Calculated properties

With r²SCAN, we obtain for Ni₁₄Mn₃Fe₆Si₇O₄₀ (space group Cm) a cell volume V of 1362 Å³ and a number of formula units Z of 2.
Calculations on Zn₅S₄Se (space group I4̄m2) with PET-OMAD-S (machine-learned potential) yield a volume of the conventional unit cell of 396.3 Å³ and a number of formula units Z of 2.
Calculations on gallium arsenate (space group P2/c) with r²SCAN+rVV10 yield a unit cell volume of 111.2 Å³ and a number of formula units Z of 2.
With MACE-MPA-0+D3(BJ) (machine-learned potential), we obtain for GaAl₄PSb₄ (space group R3m) a volume of the conventional unit cell (hexagonal axes) of 805.8 Å³ and a number of formula units Z of 3.
With GGA-PBE, we obtain for TaAl3B5 (space group P-3m1) a cell volume of 185.6 Å³ and a number of atoms in the cell of 18.
With r²SCAN+rVV10, we obtain for La₄Ag₅Sb₇ (space group I4̄2m) a volume of the unit cell of 833.6 Å³ and a number of atoms in the cell of 32.
With GGA-PBEsol, we obtain for Ga₅AlSb₆ (space group P3m1) a volume of the conventional unit cell of 344.1 Å³, a number of formula units Z of 1 and a volume per atom of 28.68 Å³.
With r²SCAN+rVV10, we obtain for AlSnN (space group P3m1) a unit cell volume of 236.8 Å³ and a number of atoms in the cell of 15.
Calculations on NbRu₂Ir (space group Fm3̄m) with GGA-PBE yield a unit cell volume (Z = 4) of 243.4 Å³.
Calculations on MgScCuZn (space group F4̄3m) with PET-MAD-S 1.6 (machine-learned potential) yield a unit-cell volume (Z = 4) of 267.6 Å³.
With GGA-PBEsol, we obtain for ScInAlGaN₄ (space group P2/m) a cell volume of 83.12 Å³ and a number of atoms in the cell of 8.
Calculations on Ta₄CoRh (space group F4̄3m) with HSE (remark: not the ground state; doubtful) yield a cell volume of 407.1 Å³, a number of atoms in the cell of 24 and a volume per atom of 16.96 Å³.
With MS-B86bl, we obtain for Y₂N (space group P3̄m1) a volume of the conventional unit cell of 64.24 Å³ and a number of formula units Z of 1.
With HSE06+D3, we obtain for ZnAs₂Cl₂ (space group R3̄m) a unit cell volume (hexagonal axes) of 336.4 Å³ and a number of atoms in the cell of 15.
With r²SCAN, we obtain for CdZn₄O₅ (space group R3m) a cell volume (hexagonal axes) of 377.7 Å³ and a number of formula units Z of 3.
With DFT-LDA, we obtain for body-centered cubic niobium a unit cell volume of 34.24 Å³ and a number of atoms in the cell of 2.
Calculations on In₇GaP₅Sb₃ (space group R3m) with HSE yield a unit cell volume (hexagonal axes) of 1356 Å³ and a number of formula units Z of 3.
With PET-OMat-S (machine-learned potential), we obtain for SnSi3O8 (space group C2/m) a volume of the unit cell (24 atoms) of 217.6 Å³.
With r²SCAN+rVV10, we obtain for AgAuTe (space group I4₁22) a cell volume (Z = 16) of 1168 Å³.
With r²SCAN, we obtain for HfMnP (space group Pnma) a volume of the unit cell (12 atoms) of 171.7 Å³.
Calculations on cubic antiperovskite Sr3SiO (space group Pm-3m) with r²SCAN+rVV10 yield a cell volume V (5 atoms) of 126.1 Å³.
Calculations on zinc blende SiGe with GFN1-xTB (tight binding) yield a unit-cell volume of 185.2 Å³ and a number of formula units Z of 4.
Calculations on GeSi₃ (space group P3m1) with GGA-PBE yield a volume of the unit cell (4 atoms) of 84.78 Å³.
With r²SCAN, we obtain for Cu₂P₇ (space group C2/m) a unit cell volume of 1279 Å³, a number of atoms in the cell of 72 and a volume per atom of 17.77 Å³.